## InSbSe<sub>4</sub> (No. 10), 300 K
r2SCAN+rVV10 results
100 × F<sub>cubic</sub>/F<sub>harmonic</sub> at classical thermal displacements: 18
percentage contribution of four-phonon processes to the scattering of heat-carrying phonons: 6
Wigner coherence term as a percentage of total κ<sub>L</sub>: 2

## melt-quenched amorphous Ge–As–Se (41 at.% Ge, 25 at.% As and 34 at.% Se)
r2SCAN+rVV10 results
remark: a learned potential made the glass; this method failed its lab check; its conductivities tend to be low
Allen-Feldman thermal conductivity at 600 K: 0.209 W/mK

## lead(IV) fluoride (PbF<sub>4</sub>) (No. 15)
DFT-r2SCAN results
calculated direct band gap: 1.674 eV

## neptunium diboride (NpB<sub>2</sub>) (No. 191)
rMS-RPBEl results
calculated band-gap energy: 0.0 eV

## melt-quenched amorphous Hf<sub>0.5</sub>Si<sub>0.23</sub>Lu<sub>0.16</sub>Al<sub>0.11</sub>O<sub>x</sub>
r2SCAN+rVV10 results
remark: a learned potential made the glass
harmonic heat capacity at 500 K: 0.394 J/(g K)
harmonic heat capacity at 600 K: 0.411 J/(g K)

## PuK<sub>2</sub>Br<sub>5</sub> (No. 62)
r2SCAN+U results
mean Bader atomic volume of potassium: 21.8 Å^3
mean Bader atomic volume of plutonium: 21.4 Å^3
mean Bader atomic volume of bromine: 39.0 Å^3

## PdFeRe (No. 156)
DFT-r2SCAN results
remark: not the ground state; doubtful
density of states within about 0.2 eV of the Fermi energy: 0.919 states/eV per atom
mean Fermi speed: 3.946 10⁵ m/s
polycrystalline shear modulus in the Voigt-Reuss-Hill approximation: 121.5 GPa
E<sub>VRH</sub>: 317.4 GPa
elastic constant C<sub>11</sub>: 502.4 GPa
elastic constant C<sub>12</sub>: 232.2 GPa

## AuSbS<sub>2</sub> (No. 15)
r2SCAN+rVV10 and r2SCAN results
wavenumber ν̃ of the most intense IR line: 257 cm^-1
integrated IR intensity (strongest peak): 141 km/mol
total integrated IR intensity: 653 km/mol
frequency of the highest polar LO mode: 347 cm^-1